Computed values

monoclinic Li2Nb4O11 (C2/m, No. 12), conduction electrons / r2SCAN with spin–orbit coupling / absolute Seebeck coefficient S(T = 600 K) at doping level N = 1e+18 cm⁻³ -676 μV/K / absolute Seebeck coefficient S(T = 600 K) at doping level N = 1e+19 cm⁻³ -478 μV/K / absolute Seebeck coefficient S(T = 600 K) at doping level N = 1e+20 cm⁻³ -280 μV/K / absolute Seebeck coefficient S(T = 600 K) at doping level N = 1e+21 cm⁻³ -85 μV/K
monoclinic Ba2ScTaS6 (P2_1/c, No. 14), conduction electrons / r2SCAN with spin–orbit coupling (remark: The undoped crystal's own electrons and holes change the coefficient by 10 μV/K or more up to 10¹⁸ per cm³ at 900 K, and the second set's often at heavier doping and lower temperature too. Those values hang on the gap, and on giving electrons and holes the same relaxation time. r2SCAN usually makes a gap too narrow. HSE06 gives these bands a gap of 1.47 eV) / absolute Seebeck coefficient S(T = 600 K) at doping level N = 1e+18 cm⁻³ -655 μV/K / absolute Seebeck coefficient S(T = 600 K) at doping level N = 1e+19 cm⁻³ -457 μV/K / absolute Seebeck coefficient S(T = 600 K) at doping level N = 1e+20 cm⁻³ -262 μV/K / absolute Seebeck coefficient S(T = 600 K) at doping level N = 1e+21 cm⁻³ -83 μV/K